Computed values

Compound, Symmetry, Case, Functional, Result
TlPd₆Ni, "P4/mmm, no. 123", "double counting: fixed, bands: r2scan, kelvin: 600", r2SCAN+DMFT at 600 K with a fixed double counting, "magnetic ions' share of the states at the poorer edge of the gap by DMFT, taken as 0 if there is no gap or a wide band sets it 0.00 %"
Ni6PdPt, Fm-3m, "double counting: fixed, bands: pbesol, kelvin: 600", PBEsol+DMFT at 600 K with a fixed double counting, "magnetic ions' share of the states at the poorer edge of the gap by DMFT, taken as 0 if there is no gap or a wide band sets it 0.00 %"
CsCl-type MnV, -, "double counting: fixed, bands: pbesol, kelvin: 600", PBEsol+DMFT at 600 K with a fixed double counting, "magnetic ions' share of the states at the poorer edge of the gap by DMFT, taken as 0 if there is no gap or a wide band sets it 0.00 %; mean lasting moment of the Mn atoms by DMFT 0.17 μB"
Cu2NiSiO5, C2/m, -, PBEsol+DMFT at 600 K, "magnetic ions' share of the states at the poorer edge of the gap by DMFT, taken as 0 if there is no gap or a wide band sets it 52 %"
NbO, Pm-3m, -, r2SCAN+DMFT at 600 K, "magnetic ions' share of the states at the poorer edge of the gap by DMFT, taken as 0 if there is no gap or a wide band sets it 0.00 %"
Ga₂Ru₃FeMoSc, "Cmme, no. 67", "double counting: fixed, bands: pbesol, kelvin: 600", PBEsol+DMFT at 600 K with a fixed double counting, "magnetic ions' share of the states at the poorer edge of the gap by DMFT, taken as 0 if there is no gap or a wide band sets it 0.00 %"
CoLa₂As₄, "Pm, no. 6", "double counting: fixed, kelvin: 600", PBEsol+DMFT at 600 K with a fixed double counting, "magnetic ions' share of the states at the poorer edge of the gap by DMFT, taken as 0 if there is no gap or a wide band sets it 0.00 %"
Mn₃MoTaSi, "P6₃mc, no. 186", "j: 0.6, double counting: fixed, bands: r2scan, kelvin: 600", r2SCAN+DMFT at 600 K with J = 0.6 eV and a fixed double counting, "magnetic ions' share of the states at the poorer edge of the gap by DMFT, taken as 0 if there is no gap or a wide band sets it 0.00 %"
MnHfP, "Pnma, no. 62", -, PBEsol+DMFT at 600 K with a fixed double counting, "magnetic ions' share of the states at the poorer edge of the gap by DMFT, taken as 0 if there is no gap or a wide band sets it 0.00 %; mean lasting moment of the Mn atoms by DMFT 1.76 μB"
Fe₄NbZr, "F4̄3m, no. 216", "double counting: fixed, bands: r2scan, kelvin: 600", r2SCAN+DMFT at 600 K with a fixed double counting, "magnetic ions' share of the states at the poorer edge of the gap by DMFT, taken as 0 if there is no gap or a wide band sets it 0.00 %"
Pt₂NiCo₇, "P4/mmm, no. 123", "double counting: fixed, bands: pbesol, kelvin: 600", PBEsol+DMFT at 600 K with a fixed double counting, "magnetic ions' share of the states at the poorer edge of the gap by DMFT, taken as 0 if there is no gap or a wide band sets it 0.00 %; mean lasting moment of the Co atoms by DMFT 1.32 μB"
VHfMg₂N₄, "I4̄m2, no. 119", "double counting: fixed, bands: pbesol, kelvin: 600", PBEsol+DMFT at 600 K with a fixed double counting, "magnetic ions' share of the states at the poorer edge of the gap by DMFT, taken as 0 if there is no gap or a wide band sets it 0.00 %"
AlCr₂Ti, "Fm3̄m, no. 225", "j: 0.35, double counting: fixed, bands: r2scan, kelvin: 600", r2SCAN+DMFT at 600 K with J = 0.35 eV and a fixed double counting, "magnetic ions' share of the states at the poorer edge of the gap by DMFT, taken as 0 if there is no gap or a wide band sets it 0.00 %"
Fe3Ni4Zn, P4/mmm, "double counting: fixed, bands: r2scan, kelvin: 600", r2SCAN+DMFT at 600 K with a fixed double counting, "magnetic ions' share of the states at the poorer edge of the gap by DMFT, taken as 0 if there is no gap or a wide band sets it 0.00 %; mean lasting moment of the Fe atoms by DMFT 2.17 μB"
Mn₆Nb₆GeSi₅, "P6̄2m, no. 189", "double counting: fixed, bands: r2scan, kelvin: 600", r2SCAN+DMFT at 600 K with a fixed double counting, "magnetic ions' share of the states at the poorer edge of the gap by DMFT, taken as 0 if there is no gap or a wide band sets it 0.00 %"
YMgCo2Ni2, Imm2, -, PBEsol+DMFT at 600 K with a fixed double counting, "magnetic ions' share of the states at the poorer edge of the gap by DMFT, taken as 0 if there is no gap or a wide band sets it 0.00 %; mean lasting moment of the Co atoms by DMFT 0.64 μB"